Calculated properties

Task: estimate the r2SCAN, quasi-harmonic to first order result for Al$_2$FePa (#63).
Answer: average linear CTE at 300 K (r2SCAN) 9.09 10⁻⁶/K, average linear thermal expansion coefficient from 300 to 1000 K calculated with r2SCAN 9.8 10⁻⁶/K, thermodynamic Gruneisen parameter γ$_{th}$ at T = 300 K from the r2SCAN meta-GGA 1.33 and (∂P/∂T)_V at 300 K (r2SCAN) 2.97 MPa/K

Q: What does r2SCAN, quasi-harmonic to first order give for Cu$_4$O$_5$Pd (#84)?
A: The average linear CTE at 300 K (r2SCAN) is 5.3 10⁻⁶/K, the average linear thermal expansion coefficient from 300 to 1000 K calculated with r2SCAN is 6.8 10⁻⁶/K, the thermodynamic Gruneisen parameter γ$_{th}$ at T = 300 K from the r2SCAN meta-GGA is 0.86, the (∂P/∂T)_V at 300 K (r2SCAN) is 2.51 MPa/K, the r2SCAN lattice thermal expansion coefficient (1/a)(da/dT) at 300 K is 6.2 10⁻⁶/K and the r2SCAN b-axis CTE at 300 K is 6.2 10⁻⁶/K.

Task: estimate the r2SCAN, quasi-harmonic to first order result for L11 CuNi (#166).
Answer: average linear CTE at 300 K (r2SCAN) 12.7 10⁻⁶/K, average linear thermal expansion coefficient from 300 to 1000 K calculated with r2SCAN 13.7 10⁻⁶/K, thermodynamic Gruneisen parameter γ$_{th}$ at T = 300 K from the r2SCAN meta-GGA 1.98 and (∂P/∂T)_V at 300 K (r2SCAN) 7.12 MPa/K

Q: What does r2SCAN, quasi-harmonic to first order give for Al$_2$GdNi (#63)?
A: The average linear CTE at 300 K (r2SCAN) is 9.42 10⁻⁶/K, the average linear thermal expansion coefficient from 300 to 1000 K calculated with r2SCAN is 9.9 10⁻⁶/K, the thermodynamic Gruneisen parameter γ$_{th}$ at T = 300 K from the r2SCAN meta-GGA is 1.17 and the (∂P/∂T)_V at 300 K (r2SCAN) is 2.48 MPa/K.

Q: What does r2SCAN, quasi-harmonic to first order give for N$_6$Ti$_4$Y (#63)?
A: The average linear CTE at 300 K (r2SCAN) is 7.6 10⁻⁶/K, the average linear thermal expansion coefficient from 300 to 1000 K calculated with r2SCAN is 8.95 10⁻⁶/K, the thermodynamic Gruneisen parameter γ$_{th}$ at T = 300 K from the r2SCAN meta-GGA is 1.80 and the (∂P/∂T)_V at 300 K (r2SCAN) is 5.21 MPa/K.